Computed values

SCAN+rVV10 gives Sr4PBiSe (I4mm, no. 107) a unit cell volume of 517.1 Å³, a number of atoms in the cell of 14 and a volume per atom of 36.94 Å³.
SevenNet-l3i5 (machine-learned potential) gives MnP-type palladium monosilicide (Pnma, no. 62) a unit cell volume of 121.1 Å³, a number of formula units Z of 4 and a volume per atom of 15.14 Å³.
GGA-PBE predicts that Nb2RuIr (I4/mmm) has a unit cell volume of 128.3 Å³ and a number of atoms in the cell of 8.
r2SCAN meta-GGA predicts that ScTaGe (P-62m, no. 189) has a unit cell volume (9 atoms) of 168.8 Å³.
r2SCAN meta-GGA gives MgZr3N4 (I4/mmm, no. 139) a unit cell volume of 186.8 Å³ and a number of atoms in the cell of 16.
MACE-MPA-0 (machine-learned potential) predicts that Sr2TiNbO6 (P4/mmm, no. 123) has a unit cell volume of 129.9 Å³ and a number of atoms in the cell of 10.
GGA-PBEsol gives HfGeN2O (I4mm, no. 107) a unit cell volume of 152.6 Å³ and a number of formula units Z of 2.
SevenNet-0 (machine-learned potential) gives CsRbSnCl6 (F-43m, no. 216) a unit cell volume of 1203 Å³, a number of formula units Z of 4 and a volume per atom of 33.40 Å³.